When Ga₃Pd (Pnma) is calculated with r²SCAN, the Im ε_inter at ħω = 0.5 eV is 64, the Im ε_inter at ħω = 0.75 eV is 48, the Im ε_inter at ħω = 1 eV is 43, the Im ε_inter at ħω = 1.25 eV is 39, the Im ε_inter at ħω = 1.5 eV is 35 and the Im ε_inter at ħω = 2 eV is 32.
When Ga₆Hf₅ (Cmmm) is calculated with GGA-PBEsol, the enthalpy of formation is -0.49 eV per atom.
When GeSeBr₂ (Pnna) is calculated with r2SCAN+rVV10, the V_zz at the Br nucleus is 55.7 ×10²¹ V/m², the electric field gradient asymmetry η at the bromine nucleus is 0.08, the abs(C_Q) for Br is 416 MHz and the maximum bromine nuclear quadrupole resonance (NQR) frequency is 208 MHz.
We ran r2SCAN+rVV10 with HSE06 band edges on a vacant aluminum site in ordered In₀.₈₇₅Al₀.₁₂₅As (F4̄3m) (defect formation energy minimized over growth conditions) (remark: further charges may be stable) and found that its formation energy ΔE_f with the Fermi level at the center of the bandgap is 2.51 eV.